formula	functional	interface energy [J m-2]
TaSn2 on In2AsP(001)	DFT (r2SCAN)	0.62